Calculated properties

Calculations on YAH (YAlO3) with r2SCAN yield a volume of the unit cell of 117.6 Å³ and a number of atoms in the cell of 10.

Calculations on Ba1 Cu1 Se4 V1 (P4/n, tetragonal) with r2SCAN+rVV10 yield a volume of the unit cell (14 atoms) of 354.6 Å³.

With MACE-MPA-0 (machine-learned potential), we obtain for Ge1 Pt1 Zr1 (P-62m, hexagonal) a volume of the unit cell of 157.6 Å³, a number of atoms in the cell of 9 and a volume per atom of 17.51 Å³.

With PET-OMat-S (machine-learned potential), we obtain for Ba2CoAuN (P4/mmm) a volume of the unit cell (5 atoms) of 120.7 Å³ and a volume per atom of 24.13 Å³.

With PET-OMat-S (machine-learned potential), we obtain for Al1 B1 Ca1 O6 Sn1 (R3, rhombohedral) a volume of the unit cell (hexagonal axes, Z = 3) of 369.5 Å³.

Calculations on GaAl4P2Sb3 (Imm2) with r2SCAN yield a volume of the unit cell of 510.6 Å³ and a number of atoms in the cell of 20.

Calculations on Sc2 Se5 Si1 (C2/m, monoclinic) with r2SCAN+rVV10 yield a volume of the unit cell of 3907 Å³ and a number of atoms in the cell of 160.

Calculations on S1 Se3 Si2 (C2, monoclinic) with MACE-MPA-0 (machine-learned potential) yield a volume of the unit cell of 637.0 Å³ and a number of formula units Z of 4.